DFT results

crystal  symmetry  method  result
AgInGeSe4  I-4  r2SCAN+rVV10 shifted to the HSE06 gap  index of refraction at 589 nm for light polarized perpendicular to the c-axis 3.21; refractive index along the c axis at 589 nm 3.16
RbGe₂N₃  Cmc2₁  r2SCAN shifted to the HSE06 gap  index of refraction for a-polarized light (589 nm) 2.31; refractive index n along [010] at λ = 589 nm 2.20; refractive index along the c axis at 589 nm 2.21
SrPbCl4  I41/amd  r2SCAN+rVV10 shifted to the HSE06 gap  index of refraction at 589 nm for light polarized perpendicular to the c-axis 1.96; refractive index along the c axis at 589 nm 1.95
Rb₂Co₂O₃  Pnma  r2SCAN+U shifted to the HSE06 gap  index of refraction for a-polarized light (589 nm) 1.81; refractive index n along [010] at λ = 589 nm 1.89; refractive index along the c axis at 589 nm 1.86
C6H22B10Ge2  P2/c  r2SCAN+rVV10 shifted to the HSE06 gap  n(589 nm) nearly ⊥ bc 1.81; refractive index n along [010] at λ = 589 nm 1.82; refractive index n for 589 nm light polarised at 7° to the c axis 1.83
Ba4CaCu2Fe4F28  C2  r2SCAN+U shifted to the HSE06 gap  589 nm refractive index along an indicatrix axis inclined at 36° to a 0.99; refractive index n along [010] at λ = 589 nm 1.50; refractive index n for 589 nm light polarised at 37° to the c axis 1.63
C₇H₇BrN₂S  P1̄  r2SCAN+rVV10 shifted to the HSE06 gap  n(589 nm) at 44° from the b axis 1.67; n(589 nm) at 46° from the b axis 1.94; refractive index n for 589 nm light polarised at 34° to the c axis 2.06
Ba₂OBrF  P3m1  r2SCAN+rVV10 shifted to the HSE06 gap  index of refraction at 589 nm for light polarized perpendicular to the c-axis 1.78; refractive index along the c axis at 589 nm 1.81